First-principles data

Formula & Space group & Theory & Unit-cell volume (Z = 1) [Å³] \\
\hline
SnPb2MgS4 & P2/m & MACE-MPA-0 (machine-learned potential) & 194.6 \\